{"compound": "orthorhombic Sr4Ru3O12", "space_group": "Pmn2_1", "system": "99Ru Mössbauer resonance", "method": "r2SCAN meta-GGA", "mean isomer shift δ with respect to metallic ruthenium [mm/s]": 0.14}
{"compound": "NbRu5Si4", "space_group": "P4/mmm", "system": "99Ru Mössbauer spectrum", "method": "r2SCAN meta-GGA", "mean isomer shift δ with respect to metallic ruthenium [mm/s]": -0.35}
{"compound": "orthorhombic Fe2Ru3Ir7", "space_group": "Fmmm", "system": "99Ru Mössbauer resonance", "method": "r2SCAN meta-GGA", "mean isomer shift δ with respect to metallic ruthenium [mm/s]": -0.17}